DFT results

Q: What does r²SCAN with HSE06 band edges give for Ba_{K} in KCu4AsS4 (P2_1, no. 4) (remark: further charges may be stable)?
A: The zero-phonon energy for hole capture at a centre of charge -1 is 1.64 eV, the lattice relaxation energy for hole capture by the -1 charge state is 0.31 eV, the average phonon energy ⟨ħω⟩ for hole trapping at a defect of charge -1 is 16 meV, the lower-bound Huang-Rhys factor for capture of a hole by the defect with charge -1 is 19.5, the classical barrier height E_b for nonradiative h⁺ capture at q = -1 is 1.42 eV and the emission peak energy for radiative hole capture in charge state -1 is 1.33 eV.

Q: What does HSE06 give for Mo_{V} in wakefieldite (yttrium orthovanadate) (remark: further charges may be stable)?
A: The zero-phonon energy for hole capture at a centre of charge 0 is 3.92 eV, the lattice relaxation energy for hole capture by the 0 charge state is 1.28 eV, the average phonon energy ⟨ħω⟩ for hole trapping at a defect of charge 0 is 85 meV, the lower-bound Huang-Rhys factor for capture of a hole by the defect with charge 0 is 15.1, the classical barrier height E_b for nonradiative h⁺ capture at q = 0 is 1.36 eV and the emission peak energy for radiative hole capture in charge state 0 is 2.64 eV.

Q: What does r²SCAN+rVV10 with HSE06 band edges give for V on Ta's site in AgCu2TaSe4 (P-42m)?
A: The zero-phonon energy for hole capture at a centre of charge -1 is 1.72 eV, the lattice relaxation energy for hole capture by the -1 charge state is 0.10 eV, the average phonon energy ⟨ħω⟩ for hole trapping at a defect of charge -1 is 27 meV, the lower-bound Huang-Rhys factor for capture of a hole by the defect with charge -1 is 3.6, the classical barrier height E_b for nonradiative h⁺ capture at q = -1 is 6.91 eV and the emission peak energy for radiative hole capture in charge state -1 is 1.62 eV.

Q: What does r²SCAN+rVV10 with HSE06 band edges give for S_{i} in CsPrS2 (R-3m, no. 166)?
A: The E_ZPL (electron capture, initial charge +2) is 2.22 eV, the lattice relaxation energy for electron capture by the +2 charge state is 1.25 eV, the peak photon energy emitted if electron capture by the +2 charge state is radiative is 0.98 eV and the emission linewidth at 300 K for electron capture by the +2 charge state is 0.63 eV.

Task: estimate the r²SCAN with HSE06 band edges result for As on Se's site in Nb2Pd3Se8 (Pbam) (site 4g at 0.03 0.84 0).
Answer: E_ZPL (electron capture, initial charge 0) 0.58 eV, lattice relaxation energy for electron capture by the 0 charge state 0.08 eV, peak photon energy emitted if electron capture by the 0 charge state is radiative 0.49 eV and emission linewidth at 300 K for electron capture by the 0 charge state 0.16 eV

Task: estimate the r²SCAN+rVV10 with HSE06 band edges result for Vac_{Nb} in Au3NbTe4 (P-43m, no. 215) (remark: further charges may be stable).
Answer: E_ZPL (electron capture, initial charge -2) 0.80 eV, lattice relaxation energy for electron capture by the -2 charge state 0.16 eV, mean phonon energy ħω for electron capture at q = -2 7 meV, lower-bound estimate of the Huang–Rhys parameter S for electron trapping in charge state -2 22.7, classical nonradiative multiphonon (NMP) barrier for electron capture in charge state -2 0.63 eV and peak photon energy emitted if electron capture by the -2 charge state is radiative 0.64 eV

Task: estimate the r²SCAN+rVV10 with HSE06 band edges result for Vac_{Br} in C6H7BrO3 (P2_12_12_1, no. 19).
Answer: zero-phonon energy for hole capture at a centre of charge -1 3.95 eV, lattice relaxation energy for hole capture by the -1 charge state 0.78 eV, average phonon energy ⟨ħω⟩ for hole trapping at a defect of charge -1 109 meV, classical barrier height E_b for nonradiative h⁺ capture at q = -1 3.24 eV, emission peak energy for radiative hole capture in charge state -1 3.18 eV and emission FWHM at 300 K for hole capture in charge state -1 0.70 eV

Task: estimate the r²SCAN+rVV10 with HSE06 band edges result for Vac_{S} in As2SeS2 (P2_1/c, no. 14) (Wyckoff 4e, x = 0.37, y = 0.63, z = 0.38) (remark: further charges may be stable).
Answer: E_ZPL (electron capture, initial charge +2) 1.32 eV, lattice relaxation energy for electron capture by the +2 charge state 0.27 eV, mean phonon energy ħω for electron capture at q = +2 24 meV, lower-bound estimate of the Huang–Rhys parameter S for electron trapping in charge state +2 11.2, classical nonradiative multiphonon (NMP) barrier for electron capture in charge state +2 1.01 eV and peak photon energy emitted if electron capture by the +2 charge state is radiative 1.05 eV

Task: estimate the r²SCAN with HSE06 band edges result for S_{Zn} in 4H-zinc sulfide (Wyckoff position 2b at (1/3, 2/3, 0.25)).
Answer: zero-phonon energy for hole capture at a centre of charge -1 1.96 eV, lattice relaxation energy for hole capture by the -1 charge state 0.94 eV, average phonon energy ⟨ħω⟩ for hole trapping at a defect of charge -1 19 meV, lower-bound Huang-Rhys factor for capture of a hole by the defect with charge -1 48.6, classical barrier height E_b for nonradiative h⁺ capture at q = -1 0.27 eV and emission peak energy for radiative hole capture in charge state -1 1.01 eV

Q: What does r²SCAN+rVV10 with HSE06 band edges give for Er_{Sb} in orthorhombic antimony selenide (Pnma, no. 62) (Wyckoff 4c, x = 0.03, y = 0.25, z = 0.17)?
A: The E_ZPL (electron capture, initial charge +2) is 0.89 eV and the classical nonradiative multiphonon (NMP) barrier for electron capture in charge state +2 is 0.00 eV.

Task: estimate the r²SCAN with HSE06 band edges result for Vac_{Cd} in Ag2CdSiSe2S2 (C2, no. 5).
Answer: E_ZPL (electron capture, initial charge 0) 1.07 eV, lattice relaxation energy for electron capture by the 0 charge state 1.67 eV, mean phonon energy ħω for electron capture at q = 0 19 meV, lower-bound estimate of the Huang–Rhys parameter S for electron trapping in charge state 0 86.4 and classical nonradiative multiphonon (NMP) barrier for electron capture in charge state 0 0.05 eV

Q: What does r²SCAN+rVV10 with HSE06 band edges give for P on Zn's site in Sr2ZnP2 (Cmc21) (remark: further charges may be stable)?
A: The E_ZPL (electron capture, initial charge 0) is 0.93 eV, the lattice relaxation energy for electron capture by the 0 charge state is 0.40 eV, the mean phonon energy ħω for electron capture at q = 0 is 25 meV, the lower-bound estimate of the Huang–Rhys parameter S for electron trapping in charge state 0 is 16.1, the classical nonradiative multiphonon (NMP) barrier for electron capture in charge state 0 is 0.17 eV and the peak photon energy emitted if electron capture by the 0 charge state is radiative is 0.53 eV.

Task: estimate the r²SCAN with HSE06 band edges result for N on O's site in Ba4Ti3O10 (Fmm2) (site 8d at 0.24 0 0.27).
Answer: E_ZPL (electron capture, initial charge 0) 2.08 eV, lattice relaxation energy for electron capture by the 0 charge state 1.10 eV, mean phonon energy ħω for electron capture at q = 0 60 meV, lower-bound estimate of the Huang–Rhys parameter S for electron trapping in charge state 0 18.4, classical nonradiative multiphonon (NMP) barrier for electron capture in charge state 0 0.22 eV and peak photon energy emitted if electron capture by the 0 charge state is radiative 0.98 eV

Task: estimate the r²SCAN with HSE06 band edges result for Bi on Sr's site in SrBi6O4(PO4)4 (P-1).
Answer: zero-phonon energy for hole capture at a centre of charge 0 3.79 eV, lattice relaxation energy for hole capture by the 0 charge state 1.44 eV, average phonon energy ⟨ħω⟩ for hole trapping at a defect of charge 0 40 meV, lower-bound Huang-Rhys factor for capture of a hole by the defect with charge 0 35.8, classical barrier height E_b for nonradiative h⁺ capture at q = 0 0.95 eV and emission peak energy for radiative hole capture in charge state 0 2.34 eV

Q: What does r²SCAN with HSE06 band edges give for Si on Sb's site in Ba4Sb6O19 (I23) (remark: further charges may be stable)?
A: The E_ZPL (electron capture, initial charge 0) is 1.40 eV, the lattice relaxation energy for electron capture by the 0 charge state is 0.86 eV, the mean phonon energy ħω for electron capture at q = 0 is 25 meV, the lower-bound estimate of the Huang–Rhys parameter S for electron trapping in charge state 0 is 35.0, the classical nonradiative multiphonon (NMP) barrier for electron capture in charge state 0 is 0.09 eV and the peak photon energy emitted if electron capture by the 0 charge state is radiative is 0.54 eV.

Task: estimate the r²SCAN with HSE06 band edges result for Ge_{As} in Ga2Al2As2O9 (Pbam, no. 55).
Answer: E_ZPL (electron capture, initial charge 0) 2.87 eV, lattice relaxation energy for electron capture by the 0 charge state 1.40 eV, mean phonon energy ħω for electron capture at q = 0 64 meV, lower-bound estimate of the Huang–Rhys parameter S for electron trapping in charge state 0 22.0 and peak photon energy emitted if electron capture by the 0 charge state is radiative 1.47 eV